First-principles data

Al on Te's site in amorphous TeO2 (mean over sites, Fermi level at the valence band's top, against fcc Al and trigonal Te) was studied in r2SCAN (remark: the same calculation in HSE06 failed its lab check; a learned potential made the glass), where its formation energy E^f[X^q] at q = 0 equals -3.79 eV and its formation energy E^f[X^q] at q = -1 equals -3.40 eV.

The (001) surface of Ta3W4 [I4/mmm] (11.3 Å film) was studied in PET-MAD-S 1.6 (machine-learned potential), where its surface energy σ equals 3.15 J/m2.

La7Bi3N2 [I4/mmm] was studied in r2SCAN+rVV10, where its average Bader charge of La equals 1.27 e, its average Bader charge of Bi equals -1.76 e and its average Bader charge of N equals -1.81 e.

C1 Co2 Ru1 Y1 [No. 123] was studied in r2SCAN, where its EFG tensor eigenvalue Vzz for Y equals 4.39 ×10²¹ V/m², its electric field gradient asymmetry η at the yttrium nucleus equals 0.00, its EFG tensor eigenvalue Vzz for Co equals -1.85 ×10²¹ V/m², its electric field gradient asymmetry η at the cobalt nucleus equals 0.04, its size of the Co NMR quadrupolar coupling CQ equals 18.8 MHz and its max. NQR freq. (Co) equals 4.03 MHz.